{"formula": "trigonal ZnCd2Hg3Te6", "sg": "P3m1, #156", "xc": "r²SCAN", "remark": "without LO-TO splitting", "ω_max(Γ) [cm⁻¹]": 179}